DFT results

Crystal & Symmetry & Functional & Computed band gap [eV] \\
\hline
LuTeCl & P4/nmm & PBEsol+SOC & 0.16 \\